DFT results

At the DFT-PBE level, diamond cubic Sn shows a unit cell volume of 294.4 Å³ and a number of atoms in the cell of 8.
According to DFT-PBEsol, PbGe3SSe3 (No. 8) has a unit cell volume of 366.5 Å³ and a number of formula units Z of 2.